| Compound | Space group | Case | Theory | Remark | Result |
|---|---|---|---|---|---|
| Zr3Te4 | C2/m | - | r2SCAN+rVV10 | - | mean ε2 over 800–2500 nm (interband only, no Drude term) 22 |
| EuRhIn | Pnma | - | r2SCAN meta-GGA | - | plasma energy ħω_p 3.32 eV; Fermi velocity v_F (rms) 3.48 ×10⁵ m/s; ρ_0λ product 18.0 ×10⁻¹⁶ Ω m²; smallest principal plasma frequency 3.00 eV; maximum Drude plasma frequency 3.74 eV; resistivity × MFP along the best axis 13.8 ×10⁻¹⁶ Ω m² |
| LaRhAs (lanthanum rhodium arsenide) | P6_3/mmc | - | r2SCAN meta-GGA | - | zz component of the La electric-field-gradient tensor in its principal axis system -4.68 ×10²¹ V/m²; asymmetry parameter of the electric field gradient at La 0.00; absolute value of the nuclear quadrupole coupling constant of lanthanum 23.3 MHz; highest zero-field quadrupole resonance frequency of the La nuclei 4.99 MHz; zz component of the Rh electric-field-gradient tensor in its principal axis system 8.19 ×10²¹ V/m²; asymmetry parameter of the electric field gradient at Rh 0.00 |
| bismuth orthoniobate | I4_1/a | - | mBEEF | - | electron effective mass m* 1.00 m0 |
| LiAuC2 (lithium gold carbide) | P-6m2 | - | r2SCAN meta-GGA | - | hole effective mass in the ab plane 3.3 m0; c-axis hole effective mass 0.39 m0 |
| non-crystalline Zr–Si–O (16.7 at.% Zr, 16.7 at.% Si and 66.7 at.% O) | - | Ti incorporated on the Zr site (TiZr), mean over sites | HSE06 hybrid DFT | this method missed its lab check; a learned potential made the glass; only 1 of 6 sites gave a value | vertical charge transition level above the VBM, charge 0 to +1 -0.39 eV; E_CBM − ε_vert(0→+1) 5.89 eV; vertical charge transition level above the VBM, charge -2 to -1 4.14 eV; E_CBM − ε_vert(-2→-1) 1.36 eV |
| brownmillerite Ca2MnFeO5 | - | at 600 K | r2SCAN+U | - | κ_L ∥ a (within one 100 nm grain) 2.3 W/(m·K); b-axis lattice thermal conductivity of a single 100 nm grain 2.1 W/(m·K); lattice thermal conductivity along the c axis within a single 100 nm grain 2.4 W/(m·K) |
| Cs3OF | P2_1/m | - | HSE06 hybrid DFT | - | calculated bandgap 2.6 eV |
| Zr3IrS (zirconium iridium sulfide) | Cmcm | (001) slab, terminated by a half-occupied layer of S over Zr | r2SCAN meta-GGA | - | surface relaxation Δz of the outer S atoms (relative to the slab center, outward positive) 0.16 Å |
| NbTi2C3 (niobium titanium carbide) | P-3m1 | (10-10) slab, 8.0 Å film | HSE06 hybrid DFT | doubtful: it includes the strain energy of another functional's geometry | surface energy σ 3.9 J m-2 |
| Sr2CuO2Cl | R-3m | F incorporated on the O sublattice (FO), 1 in 8 | PBEsol+U+D3 | - | total spin moment per cell 1 Bohr magnetons; maximum local spin moment 0.394 Bohr magnetons |
| YRhPt2Ge2 (yttrium rhodium platinum germanide) | P-3m1 | - | r2SCAN meta-GGA | - | ΔE_f -0.9 eV per atom |
| LaGa0.375Cu0.625O3 | R-3c | random mixed crystal | r2SCAN meta-GGA | - | average magnitude of the local Cu spin moment (atomic spheres) 0.81 Bohr magnetons; average magnitude of the local O spin moment (atomic spheres) 0.05 Bohr magnetons |
| Nb5S4 (niobium sulfide) | I4/m | - | r2SCAN meta-GGA | - | G 66 GPa; elastic modulus 171 GPa |
| CaFI/SnS bilayer | - | - | r2SCAN+rVV10 with HSE06 band edges | this method failed a lab check: barrier for holes | VBO (SnS relative to CaFI) 2.06 eV |
| P6/mmm NdGa2(10-11)/Cmce FeSi2(110) | - | - | r2SCAN+rVV10 with HSE06 band edges | this method failed a lab check: a barrier's change between two metals on one substrate; 4f levels left out | electron injection barrier 1.13 eV; hole injection barrier 0.49 eV |
| Sr2ScNi3As4 (strontium scandium nickel arsenide) | P-4m2 | - | r2SCAN meta-GGA | - | G 44.7 GPa; elastic modulus 114 GPa; Poisson's coefficient ν 0.28; D_calc 6.16 g/cm^3; modulus of hydrostatic compression 84.6 GPa; Ranganathan–Ostoja-Starzewski anisotropy index 0.15 |
| V3GaN (vanadium gallium nitride) | Cmcm | (130) slab, terminated by Ga over 3 V | r2SCAN meta-GGA | - | surface energy σ 1.8 J m-2 |
| Fe4InSb12 (iron indium antimonide) | Im-3 | - | r2SCAN meta-GGA | metallic, and in good metals electrons carry most of the heat | B/G 1.40; longitudinal wave speed c_L 4.34 km s⁻¹; transverse acoustic velocity 2.63 km s⁻¹; v_m 2.90 km s⁻¹; Debye temperature T_D 303 K; minimum lattice thermal conductivity 0.65 W/(m·K) |
| CaMg3Ge2 (calcium magnesium germanide) | C2/m | - | r2SCAN meta-GGA | - | product of resistivity and electron mean free path along the least favourable axis 66.9 ×10⁻¹⁶ Ω m² |
| Rb2CdCl3F | Immm | - | r2SCAN+rVV10 shifted to the HSE06 gap | - | index of refraction along a at a wavelength of 589 nm 1.62; n (E ∥ b, λ = 589 nm) 1.67; n (E ∥ c, λ = 589 nm) 1.67 |
| Sr2CaMg9 intermetallic | R-3m | - | r2SCAN meta-GGA | - | shortest Mg–Mg bond length 3.07 Å; nearest-neighbour bond length d(Ca–Mg) 3.64 Å; nearest-neighbour bond length d(Sr–Mg) 3.65 Å |
| BaMg2O3 (barium magnesium oxide) | Immm | at 600 K | r2SCAN meta-GGA | - | κ_L 4.8 W/(m·K); lattice thermal conductivity κ_l in the absence of isotopic disorder 4.9 W/(m·K); phonon thermal conductivity for a grain size of 100 nm 3.9 W/(m·K); lattice thermal diffusivity 1.6 mm²/s; volumetric heat capacity at constant volume 2.95 MJ/(m³ K); anharmonic phonon linewidth as a percentage of phonon frequency (weighted by heat capacity) 4.2 |
| C8H24Cl6N2Re | Fm-3m | - | r2SCAN+rVV10 | - | average N Bader charge -1.06 e; average H Bader charge 0.09 e; average Re Bader charge 1.85 e; average C Bader charge 0.22 e; average Cl Bader charge -0.59 e |
| Ti2Ir2BiSb (titanium iridium bismuth antimonide) | Pm | - | r2SCAN meta-GGA | - | ΔE_f -0.7 eV per atom |
| TiSe3 | P21/m | electrons | HSE06 + spin-orbit coupling | - | Seebeck coefficient at 300 K and a carrier concentration of 1e+18 cm⁻³ -573 μV/K; Seebeck coefficient at 300 K and a carrier concentration of 1e+19 cm⁻³ -376 μV/K; Seebeck coefficient at 300 K and a carrier concentration of 1e+20 cm⁻³ -192 μV/K; Seebeck coefficient at 300 K and a carrier concentration of 1e+21 cm⁻³ -57 μV/K |
| C14H15ClN2 | P2_1 | - | r2SCAN+rVV10 | - | nearest-neighbour bond length d(H–N) 1.02 Å; nearest-neighbour bond length d(C–H) 1.08 Å; nearest-neighbour bond length d(C–N) 1.15 Å; shortest C–C bond length 1.38 Å; nearest-neighbour bond length d(C–Cl) 1.74 Å |
| silicon monoselenide | F-43m | - | BEEF-vdW | - | volume 30 Å^3/atom |
| Fe3Ga2Si3 (iron gallium silicide) | P-1 | - | r2SCAN meta-GGA | - | total magnetic moment per atom 0.0 μ_B/atom |
| SiCl3 | R-3 | at 6 GPa | r2SCAN+D3(BJ) | - | lowest q = 0 optical phonon frequency ν_opt (minus sign if imaginary) 65.21 1/cm |
| LiTcF5 | C2/c | - | r2SCAN meta-GGA | - | hole effective mass along a 9.3 m0; m_h* along b 12 m0 |
| La2CrMoO8 (lanthanum chromium molybdenum oxide) | C2 | +1% uniaxial strain along [001] | SevenNet-0 (machine-learned potential) | without LO-TO splitting | ω_max(Γ) 793 1/cm |